Task: estimate the DFT-LDA result for Br2 Cl4 Mo1 Rb2 [I4/mmm, no. 139] (remark: doubtful: it includes the strain energy of another functional's geometry).
Answer: formation energy from the elements -1.55 eV per atom

Task: estimate the MACE-MPA-0 (machine-learned potential) result for CsCdSb [P63mc].
Answer: formation energy from the elements -0.32 eV per atom

Task: estimate the DFT (r2SCAN) result for Cu3 Sc4 Zn1 [Pmmm, no. 47].
Answer: formation energy from the elements -0.30 eV per atom

Task: estimate the r²SCAN+rVV10 result for Na3Bi2SbTe6 [C2/m].
Answer: formation energy from the elements -0.60 eV per atom

Q: What does DFT (r2SCAN) give for Pr2 S5 Zr1 [Pnma, no. 62]?
A: The formation energy from the elements is -2.21 eV per atom.

Task: estimate the DFT (r2SCAN) result for Ga1 La1 Pd1 Pt1 [P6̄m2, no. 187].
Answer: formation energy from the elements -0.99 eV per atom

Q: What does hybrid DFT (HSE06) give for Br1 Cs4 F3 [Pmmm, no. 47]?
A: The formation energy from the elements is -2.46 eV per atom.

Q: What does PET-OMat-S (machine-learned potential) give for Ag1 Sn1 [I4/m, no. 87]?
A: The formation energy from the elements is 0.04 eV per atom.

Task: estimate the DFT (r2SCAN) result for Ag4 Al3 Ga1 [C2/m, no. 12].
Answer: formation energy from the elements 0.00 eV per atom

Q: What does r²SCAN+rVV10 give for Cs7 Li1 Pb8 [C2/c, no. 15]?
A: The formation energy from the elements is -0.35 eV per atom.

Task: estimate the DFT (r2SCAN) result for Heusler LaAu₂In [Fm3̄m, no. 225].
Answer: formation energy from the elements -0.76 eV per atom

Task: estimate the DFT (r2SCAN) result for Au8 Ge2 In1 [C2/m, no. 12].
Answer: formation energy from the elements 0.04 eV per atom

Task: estimate the r²SCAN+U result for Cs2 F6 Tl1 V1 [R3̄m, no. 166].
Answer: formation energy from the elements -2.95 eV per atom

Q: What does PBEsol+D3(BJ) give for infinite-layer SrCuO₂ [P4/mmm, no. 123]?
A: The formation energy from the elements is -1.82 eV per atom.

Q: What does DFT (r2SCAN) give for Pb5 S3 Te2 [R3̄m, no. 166]?
A: The formation energy from the elements is -0.60 eV per atom.

Q: What does DFT (r2SCAN) give for Au1 Pt1 Sb2 Sr1 [P2₁/m, no. 11]?
A: The formation energy from the elements is -0.77 eV per atom.

Q: What does DFT (PBEsol) give for Bi1 O4 Sc7 Te8 [I4mm, no. 107]?
A: The formation energy from the elements is -1.68 eV per atom.

Task: estimate the BEEF-vdW result for Zr3Ti3Sn2 [P-6m2] (1 + 1 superlattice).
Answer: formation energy from the elements -0.26 eV per atom

Task: estimate the r²SCAN+rVV10 result for MgAl2Te4 [I-4].
Answer: formation energy from the elements -0.69 eV per atom

Task: estimate the r²SCAN+SOC result for Al1 Ga1 Hf2 In2 Ti2 [Pmm2, no. 25] (1/1 SL).
Answer: formation energy from the elements -0.36 eV per atom

Task: estimate the DFT (r2SCAN) result for Ga1 La1 N1 Y2 [P4/mmm, no. 123].
Answer: formation energy from the elements -1.02 eV per atom

Task: estimate the DFT (r2SCAN) result for LT-TiPtGe.
Answer: formation energy from the elements -0.98 eV per atom

Q: What does r²SCAN+rVV10 give for Br1 Cl2 In1 [C2/c, no. 15]?
A: The formation energy from the elements is -1.30 eV per atom.

Q: What does PET-OMAD-S (machine-learned potential) give for Ag2CdPbS2Se2 [Fmm2]?
A: The formation energy from the elements is -0.21 eV per atom.